First-principles data

We ran MACE-MPA-0 (machine-learned potential) on La2Rh2SiGeN2 (Imma) (at 5 GPa) and found that its average volume per atom is 16 Å³/atom.

We ran r²SCAN on AlCr<sub>4</sub> (I4/m, No. 87) and found that its average volume per atom is 13 Å³/atom.

We ran HSE on Al<sub>2</sub>SiSe (I-42d, No. 122) and found that its average volume per atom is 23 Å³/atom.

When Al<sub>10</sub>ZnO<sub>16</sub> (R3m, No. 160) is calculated with r²SCAN, the average volume per atom is 9 Å³/atom.

When PdPt4 (C2/m) (-0.5% uniaxial strain along [010]) is calculated with r²SCAN, the average volume per atom is 15 Å³/atom.

We ran PET-OMAD-S (machine-learned potential) on Al<sub>4</sub>Sc<sub>5</sub>La (P4/mmm, No. 123) and found that its average volume per atom is 21 Å³/atom.

When Ag<sub>2</sub>NaRb<sub>3</sub>As<sub>2</sub> (Pm, No. 6) is calculated with r²SCAN+rVV10, the average volume per atom is 30 Å³/atom.

We ran r²SCAN+rVV10 on α-krypton difluoride and found that its average volume per atom is 18 Å³/atom.

We ran r²SCAN on Ca3EuTi4O12 (Pm) and found that its average volume per atom is 11 Å³/atom.

When Ag<sub>3</sub>Zr<sub>2</sub> (I4/mmm, No. 139) is calculated with GGA-PBEsol, the average volume per atom is 19 Å³/atom.

When a random alloy of TiSi0.75B0.25 (Pnma) is calculated with r²SCAN, the average volume per atom is 14 Å³/atom.

When Pt<sub>2</sub>PdNi<sub>6</sub>Ca<sub>3</sub> (R-3m, No. 166) is calculated with r²SCAN, the average volume per atom is 16 Å³/atom.